Calculated properties

Crystal, Symmetry, Theory, "Orbital moments (spins along b, Co) [μB]", "Orbital moments (spins along b, Ni) [μB]"
TiFeCoNi, Pmmm, r2SCAN+SOC, 0.052, 0.009